Computed values

r2SCAN meta-GGA gives Na2ZnSi2S6 (Cc) an effective mass of holes at 14° to the ab-plane normal of 2.1 m₀, an effective hole mass parallel to b of 2.6 m₀ and an effective mass of holes at 14° to the a-axis of 4.1 m₀.

HSE06 + spin-orbit coupling gives tetragonal Y2MgGe2 (P4/mbm, no. 127) an intrinsic carrier concentration n_i at T = 300 K of 9.7e+20 cm⁻³, an intrinsic carrier concentration n_i at T = 600 K of 1e+21 cm⁻³ and an intrinsic carrier concentration n_i at T = 900 K of 1.1e+21 cm⁻³.

r2SCAN meta-GGA predicts that tetragonal Ba4Mg3Au (P4/mmm, no. 123) has a DOS at the Fermi level (SOC included) of 0.94 per eV per atom.

r2SCAN meta-GGA predicts that orthorhombic La2OsIrSi4 (Amm2, no. 38) has a theoretical E_g of 0.00 eV.

r2SCAN meta-GGA gives In at a substitutional site complexed with a Si self-interstitial in diamond cubic elemental silicon (remark: at or just beyond a band edge in HSE06) a (0/-) charge transition level above the VBM of 0.88 eV.

r2SCAN meta-GGA predicts that orthorhombic HoPt (Pnma, no. 62) has a ΔH_f of -1.43 eV/atom. In the lab, it shows a formation enthalpy of -243.5 kJ/mol (298 K, high temperature calorimetry).

r2SCAN meta-GGA gives hexagonal Zr7Ir3 (P63mc, no. 186) a mean atoms-in-molecules (AIM) charge on Zr of 1.16 e and a mean atoms-in-molecules (AIM) charge on Ir of -2.72 e.

r2SCAN with HSE06 band edges gives O on F's site in BaY2Si2O7F2 (P-1) (site 2i at 0.35 0.48 0.07) a zero-phonon line for electron capture in charge state 0 of 5.00 eV.

r2SCAN+rVV10 gives trigonal KLaMgBr6 (P-31c, no. 163) a ⟨V_Bader⟩(K) of 22.1 Å3, a ⟨V_Bader⟩(La) of 21.9 Å3, a ⟨V_Bader⟩(Mg) of 6.0 Å3 and a ⟨V_Bader⟩(Br) of 42.8 Å3.

HSE06 hybrid DFT gives rhombohedral MnHf(SO4)3 (R3c, no. 161) a magnitude of the largest Mn magnetic moment within atomic spheres of 4.29 μB.

r2SCAN+rVV10 shifted to the HSE06 gap gives KCaIBr2 (Cmcm) a refractive index at 589 nm for light polarized along a of 1.82, an index of refraction along b at a wavelength of 589 nm of 1.82 and a refractive index for 589 nm light polarised parallel to the c-axis of 1.85.

SevenNet-0 (machine-learned potential) gives trigonal Al4B2As5Sb (P3m1, no. 156) a single-crystal elastic constant C44 of 23.14 GPa, a Poisson's ratio (Voigt–Reuss–Hill average) of 0.321, a calculated Vickers hardness (empirical relation) of 4.238 GPa, a polycrystalline P-wave velocity of 5.064 km s⁻¹, a S-wave velocity of the polycrystalline material of 2.601 km s⁻¹ and a Θ_D (elastic) of 314.9 K.

r2SCAN+rVV10 with HSE06 band edges predicts that the Au (111) (Fm-3m)/YNbO4 (010) (C2/c) interface (remark: this method failed a lab check: a barrier's change between two metals on one substrate) has a φ_Bn of 1.47 eV and a φ_Bp of 3.71 eV.

r2SCAN+SOC gives tetragonal ordered Zr0.75Ti0.25Rh (P4/mmm, no. 123) a density of states within about 0.2 eV of the Fermi energy of 1.026 states/eV per atom.

r2SCAN meta-GGA gives orthorhombic Sr2Sc2Te5 (Immm, no. 71) a density ρ of 5.26 g/cm³ and a cohesive energy of the solid of 4.21 eV/atom.

r2SCAN+rVV10 predicts that Im-3m Mo(110) on Fd-3m Si(110) (remark: this method failed a lab check: work of separation) has a work of separation of 4.01 J/m².

r2SCAN meta-GGA predicts that tetragonal Sc3SiC (P4/mbm, no. 127) has an unscreened Drude plasma energy of 2.98 eV, a minimum Drude plasma frequency over polarization directions of 2.91 eV, an energy of the lowest plasmon mode of 15.53 eV, a fraction of incident sunlight absorbed by an opaque specimen of 55 %, a luminous transmittance T_lum for a 10 nm thin film of 29 % and a width of the energy range where the principal components of Re ε differ in sign of 0.00 eV.

r2SCAN+rVV10 gives tetragonal NiFeSe2 (P-4m2, no. 115) a magnetic moment of 0.00 Bohr magnetons per atom.

r2SCAN+rVV10 gives a free-standing 2D crystal of monoclinic CaMnCl6 (C2, no. 5) (1 ML) a surface IP of 8.15 eV.

r2SCAN+rVV10 gives orthorhombic Rb4Zn7As7 (Cmcm, no. 63) an As 4p orbital occupancy per atom of 4.5 and a barycentre of the filled part of the As 4p band referenced to the Fermi energy of -2.46 eV.

GGA-PBEsol gives BaV2As2O11 (R-3m) a minimum optical phonon frequency ω_min at the Γ point (imaginary modes negative) of -498.4 cm⁻¹.

r2SCAN+U predicts that monoclinic CaLaMnNbO6 (P21, no. 4) (temperature: 300) (remark: without scattering by spins) has a r2SCAN+U Boltzmann-transport lattice thermal conductivity κ_l along the highest-κ direction at 300 K of 2.66 W m⁻¹ K⁻¹, a r2SCAN+U BTE mean phonon thermal conductivity at 300 K neglecting phonon-isotope scattering of 2.48 W m⁻¹ K⁻¹, a BTE-calculated LTC along the a axis at 300 K using r2SCAN+U of 2.64 W m⁻¹ K⁻¹, a κ_lat,b (300 K, BTE, r²SCAN+U) of 2.41 W m⁻¹ K⁻¹ and a r²SCAN+U Boltzmann transport lattice thermal conductivity κ_lat along [001] at 300 K of 2.38 W m⁻¹ K⁻¹.

r2SCAN meta-GGA predicts that BaV2O4(SeO3)2·H2O (P21/c) has a formation energy relative to the convex hull of 0.0 meV/atom, a cohesive energy of the solid of 4.76 eV/atom and a density ρ of 3.82 g/cm³.

r2SCAN+rVV10 predicts that CsBiSnSe4 (P21/m) has a mean atoms-in-molecules (AIM) charge on Cs of 0.82 e, a mean atoms-in-molecules (AIM) charge on Bi of 1.19 e, a mean atoms-in-molecules (AIM) charge on Sn of 1.26 e and a mean atoms-in-molecules (AIM) charge on Se of -0.82 e.

r2SCAN, from the Fermi surface predicts that rhombohedral LaMg2Ni9 (R-3m, no. 166) has a mean free-carrier plasma frequency ω_pl of 3.05 eV.

r2SCAN+rVV10 gives rhombohedral Ra2AsBr (R-3m, no. 166) an As 4s orbital occupancy per atom of 1.8, a normalized first moment of the occupied As 4s projected density of states about the VBM of -8.25 eV, an As 4p orbital occupancy per atom of 5.0, a normalized first moment of the occupied As 4p projected density of states about the VBM of -0.36 eV, a Br 4p orbital occupancy per atom of 5.8 and a normalized first moment of the occupied Br 4p projected density of states about the VBM of -4.17 eV.

r2SCAN meta-GGA gives La2ScSi2 (P4/mbm) (remark: metallic, and in good metals electrons carry most of the heat) a ratio of bulk to shear moduli (K/G) of 1.48, a longitudinal elastic wave velocity (v_l) of 5.24 km s⁻¹, a v_t of 3.12 km s⁻¹, an average speed of sound of 3.46 km s⁻¹, a Debye temperature θ_D of 349 K and a minimum phonon thermal conductivity of 0.74 W m⁻¹ K⁻¹.

LC-ωPBE gives chalcopyrite cadmium silicon diarsenide (I-42d, no. 122) (geometry: r2SCAN) a theoretical E_g of 5.82 eV. Measurements on it find a band gap of 1.6 eV.

r2SCAN+rVV10 predicts that LaY3As4 (Cmmm) has a bulk modulus of 80 GPa.

SevenNet-0 (machine-learned potential) gives Th2NSbO (P3m1) a minimum optical phonon frequency ω_min at the Γ point (imaginary modes negative) of 77.48 cm⁻¹.

HSE06 + spin-orbit coupling predicts that electrons in La2BiCuS5 (Pnma) has a thermopower S with 1e+18 carriers/cm³ at 600 K of -648 uV/K, a thermopower S with 1e+19 carriers/cm³ at 600 K of -450 uV/K, a thermopower S with 1e+20 carriers/cm³ at 600 K of -252 uV/K and a thermopower S with 1e+21 carriers/cm³ at 600 K of -76 uV/K.

r2SCAN meta-GGA predicts that tetragonal BaY2PdO5 (P4/mbm, no. 127) has a ΔH_f of -2.96 eV/atom.